Computed values

Calculations on IrCdTlH6 (P312) with r2SCAN yield a theoretical least direct gap with spin-orbit coupling of 1.70 eV.

Calculations on monoclinic Y(TeO₃)F (P2₁/m, monoclinic) with r2SCAN yield a theoretical least direct gap with spin-orbit coupling of 3.70 eV.

With r²SCAN+rVV10, we obtain for rhombohedral HgScCl₃ (R3̄, rhombohedral) a theoretical least direct gap with spin-orbit coupling of 1.41 eV.

Calculations on tetragonal Ta₂RuPdSn₂ (I4̄2d, tetragonal) with r2SCAN yield a theoretical least direct gap with spin-orbit coupling of 1.07 eV.

With r2SCAN, we obtain for LiTlPbF6 (P312) a theoretical least direct gap with spin-orbit coupling of 3.30 eV.

With r²SCAN+rVV10, we obtain for trigonal MgCdTe₂ (P3m1, trigonal) a theoretical least direct gap with spin-orbit coupling of 1.60 eV.

With r²SCAN+rVV10, we obtain for triclinic C₁₀H₉AuBrNS (P1̄, triclinic) a theoretical least direct gap with spin-orbit coupling of 3.10 eV.

With r²SCAN+rVV10, we obtain for tetragonal AcTeCl (P4/nmm, tetragonal) a theoretical least direct gap with spin-orbit coupling of 0.99 eV.

With r²SCAN+rVV10, we obtain for monoclinic Na₄CaSi₂Te₆ (C2, monoclinic) a theoretical least direct gap with spin-orbit coupling of 2.22 eV.

With r²SCAN+rVV10, we obtain for rhombohedral SnGe₃Te₄ (R3m, rhombohedral) a theoretical least direct gap with spin-orbit coupling of 0.09 eV.

Calculations on K2UB2O7 (C2/c) with r2SCAN yield a theoretical least direct gap with spin-orbit coupling of 2.33 eV.

With r²SCAN+rVV10, we obtain for HfTe4Cl6 (P-1) a theoretical least direct gap with spin-orbit coupling of 1.12 eV.

Calculations on Sn4SeBr6 (Cm) with r²SCAN+rVV10 yield a theoretical least direct gap with spin-orbit coupling of 1.97 eV.

With r2SCAN, we obtain for tetragonal AcBi₂O₄Br (P4/mmm, tetragonal) a theoretical least direct gap with spin-orbit coupling of 1.81 eV.

Calculations on C5H5CdIN6O (P21/c) with r²SCAN+rVV10 yield a theoretical least direct gap with spin-orbit coupling of 2.38 eV.

Calculations on monoclinic Tl₅Ag₃(P₂S₆)₂ (C2/c, monoclinic) with r²SCAN+rVV10 yield a theoretical least direct gap with spin-orbit coupling of 1.85 eV.